DFT results

Formula  Space group  System  Theory  Remark  Result  measured
Y2Au5Zn5  Pmmm  -  r²SCAN  -  elastic stiffness C44 42.4 GPa; elastic stiffness C55 40.8 GPa; elastic stiffness C66 34.2 GPa  -
LiTmSn  P63mc  -  r²SCAN  4f levels left out  computed E_g (with SOC) 0.00 eV  -
C3H6O2  P21/c  -  r2SCAN+rVV10  -  elastic stiffness C44 5.6 GPa; elastic stiffness C55 6.8 GPa; elastic stiffness C66 2.9 GPa; elastic stiffness C15 1.9 GPa; elastic stiffness C25 0.2 GPa; elastic stiffness C35 4.9 GPa  -
Mg16GaAl12  I-43m  -  r²SCAN  -  R at λ = 450 nm 86 %; R at λ = 550 nm 86 %; R at λ = 633 nm 85 %; R at λ = 650 nm 85 %  -
Cu2MnSe4  Imma  -  r²SCAN  -  copper 3d density of states at the Fermi energy per eV per copper atom 0.35; manganese 3d density of states at the Fermi energy per eV per manganese atom 0.28; selenium 4p density of states at the Fermi energy per eV per selenium atom 0.55  -
Ho2Ru2O7  Fd-3m  -  r²SCAN  4f levels left out  convex hull distance ΔE_hull 0.0 meV atom⁻¹; ρ_calc 8.28 g/cm3; total magnetization excluding 4f moments 0.00 μB per formula unit  -
BaAl2S4 (barium thioaluminate)  Cccm  temp. 600 K  r2SCAN+rVV10  -  upper cut-off frequency enclosing 50% of the integrated spectral thermal conductivity κ(ω) for 100 nm grains 102 cm^-1; upper cut-off frequency enclosing 90% of the integrated spectral thermal conductivity κ(ω) for 100 nm grains 272 cm^-1  -
ZnCr2VO6  P1  -  HSE06  -  high-frequency dielectric constant ε_∞ 5.35; refractive index (RI) 2.31; birefringence Δn 0.110; normal-incidence reflectivity from ε_∞ 0.157; electronic dipole polarizability 14.0 Å³ per formula unit  -
TlCaVBr6  C2/c  -  r2SCAN+U+rVV10  -  convex hull distance ΔE_hull 48 meV atom⁻¹; ρ_calc 4.35 g/cm3; SOC-corrected formation energy -1.387 eV atom⁻¹  -
BaZnOS  Cmcm  holes  HSE06 with spin–orbit coupling  -  maximum power factor per unit relaxation time (PF/τ) at room temperature 4.8 ×10¹⁰ W/(m K² s); maximum power factor per unit relaxation time (PF/τ) at 600 K 12 ×10¹⁰ W/(m K² s); maximum power factor per unit relaxation time (PF/τ) at 900 K 25 ×10¹⁰ W/(m K² s)  -
BaTeSe2  P4mm  -2% isotropic strain within the (001) plane  r²SCAN  -  V/N 31 Å^3/atom  -
NaMnCrF6  P321  -  r2SCAN+U  -  magnetic moment at the Mn site 4.25 μ_B  -
Li4Ga3Si3O12Cl  P-43n  temp. 600 K  r²SCAN  -  phonon frequency at which cumulative κ_lat reaches 50% of the total 50 cm^-1; phonon frequency at which cumulative κ_lat reaches 90% of the total 90 cm^-1  -
LuCrRh6  P4/mmm  -  PBEsol  without LO-TO splitting  highest optical phonon frequency at Γ 250 cm^-1  -
Ag3PO4 (silver phosphate)  P-43n  -  BEEF-vdW  -  formation enthalpy -1.1 eV atom⁻¹  formation enthalpy -1.302 eV/atom (298 K)
ScTi4Al15  I4/m  -  r²SCAN  -  ρ_calc 3.32 g/cm3; energy relative to competing phases 35 meV atom⁻¹; E_coh 4.25 eV atom⁻¹; density of states at the Fermi level 0.43 per eV per atom  -